{"compound": "DyFe4Si2", "space_group": "#58", "system": "spin-restricted", "method": "DFT-r2SCAN", "V/N [Å³ per atom]": 12.9}